Calculated properties

| Crystal | Space group | Theory | Result |
|---|---|---|---|
| Rb2CuCl2F4 | I4/mmm | r2SCAN | F 2p electron count per atom (filled states) 5.7; F 2p-band center vs. VBM (occupied states) -2.66 eV |
| Co3GaAl2 | P4/mmm | r2SCAN | Al 3p electron count per atom (filled states) 2.3; DOS-weighted average of E − EF over occupied Al 3p states -4.55 eV |
| BiMg2SbO6 | R3 | r2SCAN | Bi 6s electron count per atom (filled states) 1.8; Bi 6s-band center vs. VBM (occupied states) -8.20 eV; Bi 6p electron count per atom (filled states) 1.3; Bi 6p-band center vs. VBM (occupied states) -4.25 eV; Sb 5s electron count per atom (filled states) 0.7; Sb 5s-band center vs. VBM (occupied states) -8.26 eV |
| CrVO2Cl2 | Pmm2 | r2SCAN+U+rVV10 | Cr 3d electron count per atom (filled states) 4.1; Cr 3d-band center vs. VBM (occupied states) -2.75 eV; V 3d electron count per atom (filled states) 3.1; V 3d-band center vs. VBM (occupied states) -2.13 eV; O 2p electron count per atom (filled states) 5.0; O 2p-band center vs. VBM (occupied states) -4.28 eV |
| K2Tl2Se2S | C2/m | r2SCAN+rVV10 | K 3p electron count per atom (filled states) 6.0; K 3p-band center vs. VBM (occupied states) -14.09 eV; Tl 6s electron count per atom (filled states) 1.6; Tl 6s-band center vs. VBM (occupied states) -5.48 eV; Tl 6p electron count per atom (filled states) 1.3; Se 4p electron count per atom (filled states) 4.7 |
| C18H34B2FeN2 | P-1 | r2SCAN+rVV10 | N 2p electron count per atom (filled states) 3.0; N 2p-band center vs. VBM (occupied states) -6.94 eV; H 1s electron count per atom (filled states) 0.7; H 1s-band center vs. VBM (occupied states) -6.25 eV; Fe 3d electron count per atom (filled states) 6.7; Fe 3d-band center vs. VBM (occupied states) -0.59 eV |
| CrGeOS | Imm2 | r2SCAN+rVV10 | O 2p electron count per atom (filled states) 4.9; DOS-weighted average of E − EF over occupied O 2p states -5.59 eV; S 3p electron count per atom (filled states) 4.6; DOS-weighted average of E − EF over occupied S 3p states -4.50 eV |
| chromium monoboride | Pnma | r2SCAN | Cr 3d electron count per atom (filled states) 5.1; DOS-weighted average of E − EF over occupied Cr 3d states -2.77 eV; B 2p electron count per atom (filled states) 2.6; DOS-weighted average of E − EF over occupied B 2p states -5.16 eV |
| Sc3VC4 | Immm | r2SCAN | Sc 3d electron count per atom (filled states) 1.8; DOS-weighted average of E − EF over occupied Sc 3d states -2.73 eV; V 3d electron count per atom (filled states) 3.8; DOS-weighted average of E − EF over occupied V 3d states -1.96 eV; C 2p electron count per atom (filled states) 3.4; DOS-weighted average of E − EF over occupied C 2p states -4.24 eV |
| Cu2Au3Zn4 | Immm | r2SCAN | Cu 3d electron count per atom (filled states) 9.8; DOS-weighted average of E − EF over occupied Cu 3d states -2.82 eV; Au 5d electron count per atom (filled states) 9.8; DOS-weighted average of E − EF over occupied Au 5d states -5.06 eV; Zn 3d electron count per atom (filled states) 10; DOS-weighted average of E − EF over occupied Zn 3d states -7.77 eV |
| MoPd12Sn3 | P4/mmm | r2SCAN | Sn 5p electron count per atom (filled states) 2.4; DOS-weighted average of E − EF over occupied Sn 5p states -4.49 eV |
| Mg4Ag5 | P63/mcm | r2SCAN | Ag 4d electron count per atom (filled states) 9.9; DOS-weighted average of E − EF over occupied Ag 4d states -5.19 eV |